Calculated properties

iridium vanadium oxide IrV2O5 (P4/mmm)
functional: r2SCAN+U
magnetic moment: 0.00 μB per formula unit

cadmium manganese telluride CdMnTe2 (Cm)
functional: SCAN
total magnetic moment per formula unit: 0.00 μB

CuNa4PoO6 (C2/c)
functional: DFT-r2SCAN
net moment: 0.00 μB/formula unit

K2SiC23NPF12 (P1)
functional: r2SCAN+rVV10
magnetic moment: 0.00 μB/formula unit

lithium iron oxide Li2FeO3 (Cmc21)
functional: r2SCAN+U
magnetic moment: 0.00 μB per formula unit

magnesium manganese vanadium oxide Mg3Mn2V2O8 (C2/m)
functional: r2SCAN+rVV10
total magnetization: 0.00 μB per formula unit

AlZnNS (Pca21)
functional: DFT-r2SCAN
total spin moment per formula unit: 0.00 μB

gallium aluminum oxide GaAl3O6 (R3)
functional: DFT-HSE06
magnetic moment: 0.00 μB per formula unit

rubidium scandium fluoride Rb2ScF5 (P4/mmm)
functional: r2SCAN+rVV10
total spin moment: 0.00 μB per formula unit

Sc2MnRh3 (Cmmm)
functional: DFT-r2SCAN
net moment: 4.54 μB/formula unit

Na2BiNi2O6 (C2/m)
functional: r2SCAN+U
magnetic moment: 0.00 μB/formula unit

orthopyroxene-type manganese metagermanate
functional: B3LYP
remark: in its own antiferromagnetic order
net magnetic moment: 0.00 μB per formula unit